Simulation summary

formula; space group; theory; result
ZnMgSrGe₂; I4̄m2; r2SCAN meta-GGA; "energy above the ground-state hull 16 meV atom⁻¹; cohesive energy per atom 3.02 eV/atom; N(E_F) 0.23 per eV per atom; bare Sommerfeld coefficient 2.70 mJ/(mol K²); calculated density 4.94 g cm⁻³"
Hf3CoRu2; P4/mmm; r2SCAN meta-GGA; "energy above the ground-state hull 17 meV atom⁻¹; cohesive energy per atom 6.76 eV/atom; N(E_F) 0.38 per eV per atom; bare Sommerfeld coefficient 5.40 mJ/(mol K²); calculated density 13.3 g cm⁻³; formation energy E_f calculated with spin–orbit coupling (SOC) -0.707 eV/atom"
Al₂Zn₅Ag₄; P2/m; r2SCAN meta-GGA; "energy above the ground-state hull 94 meV atom⁻¹; cohesive energy per atom 2.32 eV/atom; N(E_F) 0.25 per eV per atom; bare Sommerfeld coefficient 6.4 mJ/(mol K²); calculated density 7.50 g cm⁻³"
PdRb₅As₂; P6₃/mmc; r2SCAN+rVV10; "energy above the ground-state hull 6 meV atom⁻¹; cohesive energy per atom 2.27 eV/atom; N(E_F) 0.28 per eV per atom; bare Sommerfeld coefficient 5.36 mJ/(mol K²); calculated density 3.85 g cm⁻³"
PaSc₃Li₄S₈; R3̄m; r2SCAN meta-GGA; "energy above the ground-state hull 37 meV atom⁻¹; cohesive energy per atom 4.94 eV/atom; N(E_F) 0.39 per eV per atom; bare Sommerfeld coefficient 14.6 mJ/(mol K²); calculated density 3.61 g cm⁻³; formation energy E_f calculated with spin–orbit coupling (SOC) -1.919 eV/atom"
RuCo₆Mn₅; Cmmm; r2SCAN meta-GGA; "energy above the ground-state hull 54 meV atom⁻¹; cohesive energy per atom 4.34 eV/atom; N(E_F) 0.69 per eV per atom; bare Sommerfeld coefficient 19.6 mJ/(mol K²); calculated density 8.49 g cm⁻³"
SrLaMnTiO6; P2/c; r2SCAN+U; "energy above the ground-state hull 10 meV atom⁻¹; N(E_F) 0.05 per eV per atom; bare Sommerfeld coefficient 1.2 mJ/(mol K²); calculated density 5.89 g cm⁻³"
IrPt3Sn4; P2/m; r2SCAN meta-GGA; "energy above the ground-state hull 0.0 meV atom⁻¹; cohesive energy per atom 5.18 eV/atom; N(E_F) 0.39 per eV per atom; bare Sommerfeld coefficient 7.36 mJ/(mol K²); calculated density 12.95 g cm⁻³; formation energy E_f calculated with spin–orbit coupling (SOC) -0.496 eV/atom"
Al₉Cu₂La; I4₁/amd; r2SCAN meta-GGA; "energy above the ground-state hull 49 meV atom⁻¹; cohesive energy per atom 3.90 eV/atom; N(E_F) 0.44 per eV per atom; bare Sommerfeld coefficient 12.4 mJ/(mol K²); calculated density 4.19 g cm⁻³"
Au₂Ca₆S; P2₁/c; r2SCAN meta-GGA; "energy above the ground-state hull 82 meV atom⁻¹; cohesive energy per atom 3.39 eV/atom; N(E_F) 0.64 per eV per atom; bare Sommerfeld coefficient 13.68 mJ/(mol K²); calculated density 4.02 g cm⁻³; formation energy E_f calculated with spin–orbit coupling (SOC) -0.918 eV/atom"
Zn₁₅Au₂La₂; R3̄m; r2SCAN meta-GGA; "energy above the ground-state hull 13 meV atom⁻¹; cohesive energy per atom 2.27 eV/atom; N(E_F) 0.34 per eV per atom; bare Sommerfeld coefficient 15.2 mJ/(mol K²); calculated density 8.68 g cm⁻³; formation energy E_f calculated with spin–orbit coupling (SOC) -0.343 eV/atom"
UTl₄Te₅; I4/m; r2SCAN+rVV10; "energy above the ground-state hull 65 meV atom⁻¹; cohesive energy per atom 3.27 eV/atom; N(E_F) 0.45 per eV per atom; bare Sommerfeld coefficient 10.5 mJ/(mol K²); calculated density 8.17 g cm⁻³; formation energy E_f calculated with spin–orbit coupling (SOC) -0.444 eV/atom"
Co₂CaSi₃; Cmcm; r2SCAN meta-GGA; "energy above the ground-state hull 9 meV atom⁻¹; cohesive energy per atom 4.77 eV/atom; N(E_F) 0.31 per eV per atom; bare Sommerfeld coefficient 4.44 mJ/(mol K²); calculated density 4.72 g cm⁻³"
ZnAu₇; Fm3̄m; r2SCAN meta-GGA; "energy above the ground-state hull 20 meV atom⁻¹; cohesive energy per atom 3.23 eV/atom; N(E_F) 0.30 per eV per atom; bare Sommerfeld coefficient 5.76 mJ/(mol K²); calculated density 17.47 g cm⁻³; formation energy E_f calculated with spin–orbit coupling (SOC) -0.059 eV/atom"
Bi₃Zr₁₀Sb₃; P6̄2m; r2SCAN meta-GGA; "energy above the ground-state hull 43 meV atom⁻¹; cohesive energy per atom 5.04 eV/atom; N(E_F) 0.79 per eV per atom; bare Sommerfeld coefficient 29.9 mJ/(mol K²); calculated density 8.51 g cm⁻³; formation energy E_f calculated with spin–orbit coupling (SOC) -0.561 eV/atom"
AlGaMg₆; Amm2; r2SCAN meta-GGA; "energy above the ground-state hull 66 meV atom⁻¹; cohesive energy per atom 2.09 eV/atom; N(E_F) 0.41 per eV per atom; bare Sommerfeld coefficient 7.76 mJ/(mol K²); calculated density 2.44 g cm⁻³"
Mn₃Se₂S₂; P1̄; r2SCAN meta-GGA; "energy above the ground-state hull 51 meV atom⁻¹; cohesive energy per atom 3.83 eV/atom; N(E_F) 0.14 per eV per atom; bare Sommerfeld coefficient 2.31 mJ/(mol K²); calculated density 4.66 g cm⁻³"
Pb₃Ag₃Eu₂Ca; P6̄m2; r2SCAN meta-GGA; "energy above the ground-state hull 0.0 meV atom⁻¹; cohesive energy per atom 3.11 eV/atom; N(E_F) 0.52 per eV per atom; bare Sommerfeld coefficient 11.07 mJ/(mol K²); calculated density 8.90 g cm⁻³; formation energy E_f calculated with spin–orbit coupling (SOC) -0.509 eV/atom"
V₂Hf₂GeSi; P4mm; r2SCAN meta-GGA; "energy above the ground-state hull 0.0 meV atom⁻¹; cohesive energy per atom 5.84 eV/atom; N(E_F) 0.37 per eV per atom; bare Sommerfeld coefficient 5.28 mJ/(mol K²); calculated density 9.61 g cm⁻³; formation energy E_f calculated with spin–orbit coupling (SOC) -0.742 eV/atom"
Au₅Mn; P6̄2m; r2SCAN meta-GGA; "energy above the ground-state hull 29 meV atom⁻¹; cohesive energy per atom 3.53 eV/atom; N(E_F) 0.31 per eV per atom; bare Sommerfeld coefficient 4.32 mJ/(mol K²); calculated density 16.68 g cm⁻³; formation energy E_f calculated with spin–orbit coupling (SOC) -0.142 eV/atom"
Mn₈Ta₃Si; P3m1; r2SCAN meta-GGA; "energy above the ground-state hull 145 meV atom⁻¹; cohesive energy per atom 4.58 eV/atom; N(E_F) 0.71 per eV per atom; bare Sommerfeld coefficient 20.2 mJ/(mol K²); calculated density 10.37 g cm⁻³; formation energy E_f calculated with spin–orbit coupling (SOC) -0.056 eV/atom"
IrNi₉Ta₂; P1̄; r2SCAN meta-GGA; "energy above the ground-state hull 121 meV atom⁻¹; cohesive energy per atom 5.57 eV/atom; N(E_F) 0.81 per eV per atom; bare Sommerfeld coefficient 22.9 mJ/(mol K²); calculated density 12.53 g cm⁻³; formation energy E_f calculated with spin–orbit coupling (SOC) -0.162 eV/atom"
Lu₄AsS₃; I4/mmm; r2SCAN meta-GGA; "energy above the ground-state hull 1 meV atom⁻¹; cohesive energy per atom 5.63 eV/atom; N(E_F) 0.36 per eV per atom; bare Sommerfeld coefficient 6.72 mJ/(mol K²); calculated density 8.95 g cm⁻³"
Hf2FePdCu2Al2; P-4m2; r2SCAN meta-GGA; "energy above the ground-state hull 58 meV atom⁻¹; cohesive energy per atom 5.00 eV/atom; N(E_F) 0.49 per eV per atom; bare Sommerfeld coefficient 9.20 mJ/(mol K²); calculated density 9.68 g cm⁻³; formation energy E_f calculated with spin–orbit coupling (SOC) -0.446 eV/atom"
CaMo13P9; P-6m2; r2SCAN meta-GGA; "energy above the ground-state hull 20 meV atom⁻¹; cohesive energy per atom 5.19 eV/atom; N(E_F) 0.53 per eV per atom; bare Sommerfeld coefficient 28.5 mJ/(mol K²); calculated density 7.72 g cm⁻³"
Y2NbIr3; P63/mmc; r2SCAN meta-GGA; "energy above the ground-state hull 0.0 meV atom⁻¹; cohesive energy per atom 6.87 eV/atom; N(E_F) 0.66 per eV per atom; bare Sommerfeld coefficient 9.30 mJ/(mol K²); calculated density 12.52 g cm⁻³; formation energy E_f calculated with spin–orbit coupling (SOC) -0.870 eV/atom"
Cs3GaPu2Br9; P-3m1; r2SCAN+rVV10; "energy above the ground-state hull 107 meV atom⁻¹; cohesive energy per atom 3.53 eV/atom; N(E_F) 0.39 per eV per atom; bare Sommerfeld coefficient 13.7 mJ/(mol K²); calculated density 4.69 g cm⁻³; formation energy E_f calculated with spin–orbit coupling (SOC) -1.758 eV/atom"
Na3GaCr3O8; R-3m; r2SCAN+U; "energy above the ground-state hull 55 meV atom⁻¹; N(E_F) 0.33 per eV per atom; bare Sommerfeld coefficient 11.6 mJ/(mol K²); calculated density 4.36 g cm⁻³"
Bi₂Ba₆PTe; P2₁/c; r2SCAN+rVV10; "energy above the ground-state hull 86 meV atom⁻¹; cohesive energy per atom 3.74 eV/atom; N(E_F) 0.29 per eV per atom; bare Sommerfeld coefficient 6.8 mJ/(mol K²); calculated density 5.14 g cm⁻³; formation energy E_f calculated with spin–orbit coupling (SOC) -1.279 eV/atom"
In₈Ca₁₉N₇; Fm3̄m; r2SCAN meta-GGA; "energy above the ground-state hull 0.0 meV atom⁻¹; cohesive energy per atom 3.56 eV/atom; N(E_F) 0.16 per eV per atom; bare Sommerfeld coefficient 12.6 mJ/(mol K²); calculated density 3.74 g cm⁻³"
Ba2Zn3Sn5; Ibam; r2SCAN meta-GGA; "energy above the ground-state hull 28 meV atom⁻¹; cohesive energy per atom 2.91 eV/atom; N(E_F) 0.27 per eV per atom; bare Sommerfeld coefficient 6.5 mJ/(mol K²); calculated density 6.50 g cm⁻³; formation energy E_f calculated with spin–orbit coupling (SOC) -0.428 eV/atom"
VPdTe₂; Pmna; r2SCAN+rVV10; "energy above the ground-state hull 142 meV atom⁻¹; cohesive energy per atom 3.96 eV/atom; N(E_F) 0.36 per eV per atom; bare Sommerfeld coefficient 3.36 mJ/(mol K²); calculated density 7.26 g cm⁻³; formation energy E_f calculated with spin–orbit coupling (SOC) -0.363 eV/atom"